Computed values

Calculations on Ag$_{2}$BeSiSe$_{4}$ (Pc, monoclinic) with r2SCAN+rVV10 yield a total magnetic moment per formula unit of 0.00 μB.